MAX-phase V2GaC, ε_biax = +2.4% in the (10-10) plane, all other strains zero
functional: MACE-MPA-0 (machine-learned potential)
energy relative to the unstrained cell: 15.89 meV/atom
mean in-plane stress, positive in tension: 8.275 GPa

ordered Cd0.75Zn0.25Te [I-42m], native Te interstitial (Te_i)
functional: hybrid DFT (HSE06)
transition level above valence band (+1/0): 0.33 eV
transition level below conduction band (+1/0): 1.38 eV